{"formula": "ordered CdSn₀.₅Ge₀.₅As₂", "sg": "I4̄, tetragonal", "case": "(100) face, 15.1-Å-thick slab", "xc": "PET-OMAD-S (machine-learned potential)", "surface energy [J/m2]": 0.56}
{"formula": "alpha-cristobalite SiO2", "sg": "P41212", "experiment": "SiO2 (amorphous, fused silica): band gap = 9.0 eV (298 K)", "xc": "DFT-LDA", "computed band gap [eV]": 5.58}
{"formula": "LaH2I", "sg": "P-3m1", "xc": "r²SCAN+rVV10", "energy above hull [meV/atom]": 0.0, "cohesive energy [eV/atom]": 3.71, "density [g/cm³]": 5.35, "formation energy with spin-orbit coupling [eV/atom]": -1.112}
{"formula": "Ba3Y2O6", "sg": "I4/mmm", "case": "(101) surface", "xc": "DFT (r2SCAN)", "surface energy [J/m2]": 0.66}
{"formula": "Cd₃In₃P₃SeS₂", "sg": "Cm, monoclinic", "xc": "HISS", "volume [Å³/atom]": 25.6}
{"formula": "Zr₄GaC₂P", "sg": "P6̄m2, hexagonal", "xc": "DFT (r2SCAN)", "unscreened plasma energy of free electrons [eV]": 3.73, "least unscreened plasma energy over polarisations [eV]": 1.41, "lowest plasmon [eV]": 18.50, "sunlight absorbed by an opaque piece [%]": 51, "daylight through a 10 nm film [%]": 28, "width of hyperbolic range [eV]": 0.00}
{"formula": "V3As2O9", "sg": "P4bm", "xc": "r²SCAN+U+rVV10", "bulk modulus [GPa]": 58}
{"formula": "ScPdAs", "sg": "Pnma, orthorhombic", "xc": "DFT (r2SCAN)", "shear modulus [GPa]": 60.1, "Young's modulus [GPa]": 156, "Poisson ratio": 0.30, "density [g/cm³]": 7.33, "hydrostatic bulk modulus [GPa]": 130, "universal anisotropy index": 0.12}
{"formula": "ScZrF₆", "sg": "Fm3̄m, cubic", "xc": "DFT (r2SCAN)", "plasma frequency [eV]": 2.08, "rms Fermi velocity [×10⁵ m/s]": 2.72, "resistivity times mean free path [×10⁻¹⁶ Ω m²]": 31.2, "spin polarisation of current [%]": 100}
{"formula": "CaBeF₄", "sg": "I4₁/a, tetragonal", "case": "applied [110]–[001] shear of +5.4%", "xc": "hybrid DFT (HSE06)", "computed band gap [eV]": 10.34}
{"formula": "Y₂CuAgSe₄", "sg": "Cm, monoclinic", "xc": "hybrid DFT (HSE06)", "remark": "doubtful: it includes the strain energy of another functional's geometry", "energy of mixing from YCuSe2 and YAgSe2 in the C2/m structure [meV/atom]": 19.14}
{"formula": "TiN", "sg": "R3m", "xc": "DFT (r2SCAN)", "reflectance (450 nm) [%]": 33, "reflectance (550 nm) [%]": 54, "reflectance (633 nm) [%]": 58, "reflectance (650 nm) [%]": 59}
{"formula": "Ni3Zn2Ga2", "sg": "R-3m", "xc": "DFT (r2SCAN)", "colour CIELAB (L*)": 80, "colour CIELAB (a*)": 1, "colour CIELAB (b*)": 20, "colour CIELAB (C*)": 20}
{"formula": "Gd₃CO₂", "sg": "Immm, orthorhombic", "xc": "DFT (r2SCAN)", "nearest neighbours (Gd–C) [Å]": 2.47, "nearest neighbours (Gd–O) [Å]": 2.47}
{"formula": "Sn2MoTe5", "sg": "P-3m1", "xc": "r²SCAN+rVV10", "remark": "the magnetic order is undecided", "net magnetic moment [μB/atom]": 0.00}
{"formula": "MoOF₃", "sg": "Cm, monoclinic", "xc": "GW (G0W0 from r²SCAN)", "quasiparticle weight at valence top": 0.67, "quasiparticle weight at conduction bottom": 0.67}
{"formula": "CaRh₂Si", "sg": "P6₃/mmc, hexagonal", "xc": "DFT (r2SCAN)", "density [g/cm³]": 6.82, "energy above competing phases [meV/atom]": -1, "cohesive energy [eV/atom]": 5.27, "states at Fermi level [per eV per atom]": 0.48}
{"formula": "RbSrSb", "sg": "P4/nmm, tetragonal", "xc": "AK13", "hole mass (harmonic mean over directions) [m_e]": 1.804}
{"formula": "Y2FeRu5B2", "sg": "P4/mbm", "xc": "DFT (r2SCAN)", "nearest neighbours (Ru–B) [Å]": 2.23, "nearest neighbours (Fe–Ru) [Å]": 2.64, "nearest neighbours (Y–B) [Å]": 2.70}
{"formula": "Sr4GaSn", "sg": "C2/c", "xc": "DFT (r2SCAN)", "states at the Fermi level [per eV per atom]": 0.33}
{"formula": "Fe₆Pt₅Ni", "sg": "Immm, orthorhombic", "xc": "EAM (force field)", "bulk modulus [GPa]": 194}
{"formula": "CoRhAs", "sg": "Pnma", "case": "(001) surface", "xc": "DFT (r2SCAN)", "work function [eV]": 4.53}
{"formula": "La₇BiBr₁₂", "sg": "R3̄m, rhombohedral", "xc": "r²SCAN+rVV10", "electrons per atom (filled shells, La 5d)": 1.8, "band centre from the Fermi level (filled shells, La 5d) [eV]": -3.35, "electrons per atom (filled shells, La 4f)": 0.2, "band centre from the Fermi level (filled shells, La 4f) [eV]": -3.07, "electrons per atom (filled shells, Bi 6s)": 1.7, "band centre from the Fermi level (filled shells, Bi 6s) [eV]": -10.86}
{"formula": "NaCuPdF₆", "sg": "P4₂nm, tetragonal", "xc": "r²SCAN+U", "formation energy [eV/atom]": -1.95}
{"formula": "BaCoOS", "sg": "Cmcm, orthorhombic", "xc": "DFT (r2SCAN)", "net magnetic moment [μB/atom]": 0.00}
{"formula": "Sr₂PtSbO₆", "sg": "C2/m, monoclinic", "xc": "hybrid DFT (HSE06)", "sizes of the largest moments within atomic spheres (Pt) [μB]": 0.46}
{"formula": "RbK₂AuO₂", "sg": "Pnnm, orthorhombic", "xc": "r²SCAN shifted to the HSE06 gap", "refractive index at long wavelengths": 1.82, "electronic permittivity": 3.32, "refractive index at 589 nm": 1.89, "birefringence at long wavelengths": 0.088, "birefringence at 589 nm": 0.111, "Abbe number": 17}
{"formula": "rock-salt BaS", "experiment": "smallest direct gap = 3.94 eV (NaCl structure, 2 K, at X)", "xc": "hybrid DFT (HSE06)", "computed least direct gap [eV]": 3.25}
{"formula": "Sc₂RuAu", "sg": "Fm3̄m, cubic", "xc": "DFT (r2SCAN)", "plasma frequency [eV]": 5.86, "rms Fermi velocity [×10⁵ m/s]": 6.61, "resistivity times mean free path [×10⁻¹⁶ Ω m²]": 9.81}
{"formula": "LaMgPdCu", "sg": "R3m", "xc": "DFT (r2SCAN)", "electrons per atom (filled shells, Cu 3d)": 9.8, "band centre from the Fermi level (filled shells, Cu 3d) [eV]": -3.11}
{"formula": "Sr₂Au₃Ga₄Si", "sg": "P4̄m2, tetragonal", "xc": "DFT (r2SCAN)", "mean Bader charge (Sr) [e]": 1.42, "mean Bader charge (Au) [e]": -1.17, "mean Bader charge (Ga) [e]": 0.26, "mean Bader charge (Si) [e]": -0.39}
{"formula": "Sc₃ZnAl₂", "sg": "P4/mmm, tetragonal", "xc": "DFT (r2SCAN)", "bulk modulus [GPa]": 82}